Simulation summary

monoclinic Cu7Ge3 (#12) by r2SCAN → plasma frequency 7.02 eV, rms electron group velocity at EF 9.08 ×10⁵ m/s, ρλ 9.40 ×10⁻¹⁶ Ω m², smallest principal plasma frequency 6.50 eV, maximum plasma frequency 7.34 eV, figure of merit ρλ along the optimal transport axis 8.81 ×10⁻¹⁶ Ω m²
SrRh6Si3As (P-6m2) by r2SCAN → plasma frequency 3.36 eV, rms electron group velocity at EF 4.51 ×10⁵ m/s, ρλ 20.2 ×10⁻¹⁶ Ω m², smallest principal plasma frequency 3.34 eV, maximum plasma frequency 3.39 eV, figure of merit ρλ along the optimal transport axis 19.8 ×10⁻¹⁶ Ω m²
rhombohedral YScTeSe (#160) by r2SCAN → plasma frequency 1.00 eV, rms electron group velocity at EF 2.93 ×10⁵ m/s, ρλ 150 ×10⁻¹⁶ Ω m², smallest principal plasma frequency 0.86 eV, maximum plasma frequency 1.07 eV, figure of merit ρλ along the optimal transport axis 134 ×10⁻¹⁶ Ω m²
orthorhombic CaY4Bi5 (#71) by r2SCAN+rVV10 → plasma frequency 2.59 eV, rms electron group velocity at EF 5.78 ×10⁵ m/s, ρλ 44.6 ×10⁻¹⁶ Ω m², smallest principal plasma frequency 2.09 eV, maximum plasma frequency 2.84 eV, figure of merit ρλ along the optimal transport axis 38.1 ×10⁻¹⁶ Ω m²
Ba6Pt3Sb (P21/m) by r2SCAN → plasma frequency 1.38 eV, rms electron group velocity at EF 2.40 ×10⁵ m/s, ρλ 66.6 ×10⁻¹⁶ Ω m², smallest principal plasma frequency 1.06 eV, maximum plasma frequency 1.70 eV, figure of merit ρλ along the optimal transport axis 45.1 ×10⁻¹⁶ Ω m²
ScPd5Te (P4/mmm) by r2SCAN → plasma frequency 2.53 eV, rms electron group velocity at EF 2.89 ×10⁵ m/s, ρλ 25.0 ×10⁻¹⁶ Ω m², smallest principal plasma frequency 2.25 eV, maximum plasma frequency 2.66 eV, figure of merit ρλ along the optimal transport axis 21.2 ×10⁻¹⁶ Ω m²
tetragonal ScMoRh6 (#123) by r2SCAN → plasma frequency 5.34 eV, rms electron group velocity at EF 5.38 ×10⁵ m/s, ρλ 9.85 ×10⁻¹⁶ Ω m², smallest principal plasma frequency 4.85 eV, maximum plasma frequency 5.57 eV, figure of merit ρλ along the optimal transport axis 9.20 ×10⁻¹⁶ Ω m²
monoclinic Ti6GeC3 (#11) by r2SCAN → plasma frequency 2.12 eV, rms electron group velocity at EF 1.98 ×10⁵ m/s, ρλ 24.2 ×10⁻¹⁶ Ω m², smallest principal plasma frequency 1.49 eV, maximum plasma frequency 2.76 eV, figure of merit ρλ along the optimal transport axis 15.7 ×10⁻¹⁶ Ω m²
Ti2Pd8Au (C2/m) by r2SCAN → plasma frequency 3.46 eV, rms electron group velocity at EF 3.47 ×10⁵ m/s, ρλ 15.6 ×10⁻¹⁶ Ω m², smallest principal plasma frequency 3.31 eV, maximum plasma frequency 3.54 eV, figure of merit ρλ along the optimal transport axis 13.9 ×10⁻¹⁶ Ω m²
orthorhombic Zr3NbIn2 (#65) by r2SCAN → plasma frequency 2.05 eV, rms electron group velocity at EF 2.42 ×10⁵ m/s, ρλ 31.3 ×10⁻¹⁶ Ω m², smallest principal plasma frequency 1.89 eV, maximum plasma frequency 2.22 eV, figure of merit ρλ along the optimal transport axis 25.1 ×10⁻¹⁶ Ω m²
La6InGe2 (Immm) by r2SCAN → plasma frequency 1.42 eV, rms electron group velocity at EF 1.82 ×10⁵ m/s, ρλ 49.0 ×10⁻¹⁶ Ω m², smallest principal plasma frequency 0.99 eV, maximum plasma frequency 1.77 eV, figure of merit ρλ along the optimal transport axis 35.9 ×10⁻¹⁶ Ω m²
monoclinic Y6NiSe3S2 (#12) by r2SCAN → plasma frequency 1.73 eV, rms electron group velocity at EF 3.01 ×10⁵ m/s, ρλ 52.0 ×10⁻¹⁶ Ω m², smallest principal plasma frequency 1.60 eV, maximum plasma frequency 1.94 eV, figure of merit ρλ along the optimal transport axis 41.1 ×10⁻¹⁶ Ω m²
CoNi3Si8 (Pm-3m) by r2SCAN → plasma frequency 4.79 eV, rms electron group velocity at EF 9.11 ×10⁵ m/s, ρλ 21.2 ×10⁻¹⁶ Ω m²
orthorhombic Sc6RhIr5 (#65) by r2SCAN → plasma frequency 3.36 eV, rms electron group velocity at EF 5.78 ×10⁵ m/s, ρλ 28.5 ×10⁻¹⁶ Ω m², smallest principal plasma frequency 3.26 eV, maximum plasma frequency 3.49 eV, figure of merit ρλ along the optimal transport axis 27.9 ×10⁻¹⁶ Ω m²
Sc2Mg2Tc (I4/mmm) by r2SCAN → plasma frequency 4.20 eV, rms electron group velocity at EF 4.66 ×10⁵ m/s, ρλ 15.3 ×10⁻¹⁶ Ω m², smallest principal plasma frequency 3.91 eV, maximum plasma frequency 4.35 eV, figure of merit ρλ along the optimal transport axis 14.9 ×10⁻¹⁶ Ω m²
Mg3Cu13 (P4mm) by r2SCAN → plasma frequency 6.67 eV, rms electron group velocity at EF 9.12 ×10⁵ m/s, ρλ 10.5 ×10⁻¹⁶ Ω m², smallest principal plasma frequency 5.54 eV, maximum plasma frequency 7.16 eV, figure of merit ρλ along the optimal transport axis 9.33 ×10⁻¹⁶ Ω m²
telluronevskite (Bi3TeSe2) by r2SCAN+rVV10 → plasma frequency 0.67 eV, rms electron group velocity at EF 3.45 ×10⁵ m/s, ρλ 393 ×10⁻¹⁶ Ω m², smallest principal plasma frequency 0.23 eV, maximum plasma frequency 0.81 eV, figure of merit ρλ along the optimal transport axis 275 ×10⁻¹⁶ Ω m²
tetragonal CoIrGaAl (#99) by r2SCAN → plasma frequency 4.74 eV, rms electron group velocity at EF 6.83 ×10⁵ m/s, ρλ 16.2 ×10⁻¹⁶ Ω m², smallest principal plasma frequency 4.05 eV, maximum plasma frequency 5.05 eV, figure of merit ρλ along the optimal transport axis 14.5 ×10⁻¹⁶ Ω m²
orthorhombic SrNiZr2N4 (#63) by r2SCAN → plasma frequency 1.79 eV, rms electron group velocity at EF 3.47 ×10⁵ m/s, ρλ 53.9 ×10⁻¹⁶ Ω m², smallest principal plasma frequency 0.24 eV, maximum plasma frequency 2.80 eV, figure of merit ρλ along the optimal transport axis 22.2 ×10⁻¹⁶ Ω m²
tetragonal Pt5CuSi (#123) by r2SCAN → plasma frequency 5.89 eV, rms electron group velocity at EF 5.19 ×10⁵ m/s, ρλ 8.24 ×10⁻¹⁶ Ω m², smallest principal plasma frequency 5.86 eV, maximum plasma frequency 5.90 eV, figure of merit ρλ along the optimal transport axis 7.52 ×10⁻¹⁶ Ω m²
ZrTi2Ni3PdAs4 (Pm) by r2SCAN → plasma frequency 0.86 eV, rms electron group velocity at EF 1.63 ×10⁵ m/s, ρλ 118 ×10⁻¹⁶ Ω m², smallest principal plasma frequency 0.65 eV, maximum plasma frequency 0.98 eV, figure of merit ρλ along the optimal transport axis 88.8 ×10⁻¹⁶ Ω m²
Ti4VN5 (C2/m) by r2SCAN → plasma frequency 3.06 eV, rms electron group velocity at EF 3.16 ×10⁵ m/s, ρλ 18.1 ×10⁻¹⁶ Ω m², smallest principal plasma frequency 2.68 eV, maximum plasma frequency 3.41 eV, figure of merit ρλ along the optimal transport axis 15.2 ×10⁻¹⁶ Ω m²
tetragonal HfPd2Bi (#123) by r2SCAN → plasma frequency 5.11 eV, rms electron group velocity at EF 7.51 ×10⁵ m/s, ρλ 15.7 ×10⁻¹⁶ Ω m², smallest principal plasma frequency 3.65 eV, maximum plasma frequency 5.70 eV, figure of merit ρλ along the optimal transport axis 13.7 ×10⁻¹⁶ Ω m²
Y4RhZn2Al (R-3m) by r2SCAN → plasma frequency 3.50 eV, rms electron group velocity at EF 4.28 ×10⁵ m/s, ρλ 19.2 ×10⁻¹⁶ Ω m², smallest principal plasma frequency 3.13 eV, maximum plasma frequency 3.67 eV, figure of merit ρλ along the optimal transport axis 17.5 ×10⁻¹⁶ Ω m²
hexagonal Sc3RhIn3Ge2 (#189) by r2SCAN → plasma frequency 2.75 eV, rms electron group velocity at EF 4.32 ×10⁵ m/s, ρλ 28.9 ×10⁻¹⁶ Ω m², smallest principal plasma frequency 2.69 eV, maximum plasma frequency 2.86 eV, figure of merit ρλ along the optimal transport axis 23.8 ×10⁻¹⁶ Ω m²
monoclinic ordered BaPd3Sn0.5Si0.5 (#12) by r2SCAN → plasma frequency 3.21 eV, rms electron group velocity at EF 4.58 ×10⁵ m/s, ρλ 23.7 ×10⁻¹⁶ Ω m², smallest principal plasma frequency 3.16 eV, maximum plasma frequency 3.28 eV, figure of merit ρλ along the optimal transport axis 21.1 ×10⁻¹⁶ Ω m²
orthorhombic Ti4CuGa (#65) by r2SCAN → plasma frequency 2.99 eV, rms electron group velocity at EF 2.54 ×10⁵ m/s, ρλ 15.2 ×10⁻¹⁶ Ω m², smallest principal plasma frequency 2.96 eV, maximum plasma frequency 3.02 eV, figure of merit ρλ along the optimal transport axis 14.5 ×10⁻¹⁶ Ω m²
monoclinic Ca2YHfP4 (#10) by r2SCAN → plasma frequency 2.92 eV, rms electron group velocity at EF 4.71 ×10⁵ m/s, ρλ 29.0 ×10⁻¹⁶ Ω m², smallest principal plasma frequency 2.34 eV, maximum plasma frequency 3.20 eV, figure of merit ρλ along the optimal transport axis 24.6 ×10⁻¹⁶ Ω m²
MAX-phase Sc2GaC by r2SCAN → plasma frequency 3.69 eV, rms electron group velocity at EF 3.79 ×10⁵ m/s, ρλ 21.7 ×10⁻¹⁶ Ω m², smallest principal plasma frequency 0.67 eV, maximum plasma frequency 4.49 eV, figure of merit ρλ along the optimal transport axis 15.0 ×10⁻¹⁶ Ω m²
tetragonal Ca2MgGa3Al4 (#115) by r2SCAN → plasma frequency 3.77 eV, rms electron group velocity at EF 7.10 ×10⁵ m/s, ρλ 26.5 ×10⁻¹⁶ Ω m², smallest principal plasma frequency 1.91 eV, maximum plasma frequency 4.41 eV, figure of merit ρλ along the optimal transport axis 19.8 ×10⁻¹⁶ Ω m²
CaZrNi10 (Pmmm) by r2SCAN → plasma frequency 3.88 eV, rms electron group velocity at EF 3.13 ×10⁵ m/s, ρλ 11.7 ×10⁻¹⁶ Ω m², smallest principal plasma frequency 3.35 eV, maximum plasma frequency 4.41 eV, figure of merit ρλ along the optimal transport axis 8.98 ×10⁻¹⁶ Ω m²
hexagonal La5Pb3 (#193) by r2SCAN → plasma frequency 1.52 eV, rms electron group velocity at EF 2.52 ×10⁵ m/s, ρλ 58.5 ×10⁻¹⁶ Ω m², smallest principal plasma frequency 0.89 eV, maximum plasma frequency 2.31 eV, figure of merit ρλ along the optimal transport axis 26.8 ×10⁻¹⁶ Ω m²